Calculated properties

With r²SCANh, we obtain for sodium tetrachlorozincate (Na2ZnCl4) (I-4, No. 82) a cell volume V of 410.3 Å³, a number of atoms in the cell of 14 and a volume per atom of 29.31 Å³.
With r²SCAN+SOC, we obtain for Nb2Si (I4/mcm, No. 140) a unit cell volume (12 atoms) of 195.6 Å³.